r2SCAN shifted to the HSE06 gap predicts that Li<sub>4</sub>Ge<sub>9</sub>O<sub>20</sub> (space group C2, #5) has an onset of direct absorption at 1 per μm of 5.45 eV, a calculated onset above band gap of 0.34 eV, an onset of direct absorption at 10 per μm of 6.16 eV, a direct absorption at 589 nm of 0.00 per μm and an efficiency of an ideal solar cell 0.5 μm thick by direct absorption of 0.0 %.
r2SCAN shifted to the HSE06 gap gives Sm3TaO7 (space group C2221) (remark: 4f levels left out) an onset of direct absorption at 1 per μm of 5.49 eV, a calculated onset above band gap of 0.37 eV, an onset of direct absorption at 10 per μm of 5.93 eV, a direct absorption at 589 nm of 0.00 per μm and an efficiency of an ideal solar cell 0.5 μm thick by direct absorption of 0.0 %.
r2SCAN+rVV10 shifted to the HSE06 gap predicts that Fr2HBr (space group R-3m) has an onset of direct absorption at 1 per μm of 3.92 eV, a calculated onset above band gap of 0.26 eV, an onset of direct absorption at 10 per μm of 4.38 eV, a direct absorption at 589 nm of 0.00 per μm and an efficiency of an ideal solar cell 0.5 μm thick by direct absorption of 0.1 %.
r2SCAN shifted to the HSE06 gap gives Sillén X1 phase BaBiO<sub>2</sub>Br an onset of direct absorption at 1 per μm of 4.68 eV, a calculated onset above band gap of 0.45 eV, an onset of direct absorption at 10 per μm of 4.96 eV, a direct absorption at 589 nm of 0.00 per μm and an efficiency of an ideal solar cell 0.5 μm thick by direct absorption of 0.0 %.
r2SCAN+rVV10 shifted to the HSE06 gap gives C<sub>12</sub>H<sub>16</sub>MgO<sub>8</sub> (space group P2<sub>1</sub>/c, #14) an onset of direct absorption at 1 per μm of 4.66 eV, a calculated onset above band gap of 0.04 eV, an onset of direct absorption at 10 per μm of 4.66 eV, a direct absorption at 589 nm of 0.00 per μm and an efficiency of an ideal solar cell 0.5 μm thick by direct absorption of 0.0 %.
r2SCAN shifted to the HSE06 gap gives Sr<sub>3</sub>Al<sub>3</sub>N<sub>5</sub> (space group P-1, #2) an onset of direct absorption at 1 per μm of 3.72 eV, a calculated onset above band gap of 0.37 eV, an onset of direct absorption at 10 per μm of 4.24 eV, a direct absorption at 589 nm of 0.00 per μm and an efficiency of an ideal solar cell 0.5 μm thick by direct absorption of 0.6 %.
r2SCAN shifted to the HSE06 gap predicts that RaMg2RuH8 (space group P42/mmc) has an onset of direct absorption at 1 per μm of 4.08 eV, a calculated onset above band gap of 0.83 eV, an onset of direct absorption at 10 per μm of 5.20 eV, a direct absorption at 589 nm of 0.00 per μm and an efficiency of an ideal solar cell 0.5 μm thick by direct absorption of 0.4 %.
r2SCAN shifted to the HSE06 gap predicts that apatite-type Ba<sub>10</sub>(PO<sub>4</sub>)<sub>6</sub>S has an onset of direct absorption at 1 per μm of 4.71 eV, a calculated onset above band gap of 0.46 eV, a direct absorption at 589 nm of 0.00 per μm and an efficiency of an ideal solar cell 0.5 μm thick by direct absorption of 0.0 %.
r2SCAN+U shifted to the HSE06 gap predicts that yavapaiite (KFe(SO<sub>4</sub>)<sub>2</sub>) has an onset of direct absorption at 1 per μm of 3.79 eV, a calculated onset above band gap of 0.12 eV, an onset of direct absorption at 10 per μm of 3.93 eV, a direct absorption at 589 nm of 0.00 per μm and an efficiency of an ideal solar cell 0.5 μm thick by direct absorption of 0.4 %.
r2SCAN shifted to the HSE06 gap gives Gd<sub>2</sub>O<sub>2</sub>(CO<sub>3</sub>) (space group Ama2, #40) an onset of direct absorption at 1 per μm of 6.22 eV, a calculated onset above band gap of 0.25 eV, an onset of direct absorption at 10 per μm of 6.54 eV, a direct absorption at 589 nm of 0.00 per μm and an efficiency of an ideal solar cell 0.5 μm thick by direct absorption of 0.0 %.
r2SCAN+U shifted to the HSE06 gap gives SrLaCrSnO<sub>6</sub> (space group Pc, #7) an onset of direct absorption at 1 per μm of 4.21 eV, a calculated onset above band gap of 0.43 eV, an onset of direct absorption at 10 per μm of 5.80 eV, a direct absorption at 589 nm of 0.00 per μm and an efficiency of an ideal solar cell 0.5 μm thick by direct absorption of 0.0 %.
r2SCAN+rVV10 shifted to the HSE06 gap predicts that Ba3SnTeS4 (space group Cmcm) has an onset of direct absorption at 1 per μm of 2.96 eV, a calculated onset above band gap of 0.20 eV, an onset of direct absorption at 10 per μm of 3.72 eV, a direct absorption at 589 nm of 0.00 per μm and an efficiency of an ideal solar cell 0.5 μm thick by direct absorption of 4.7 %.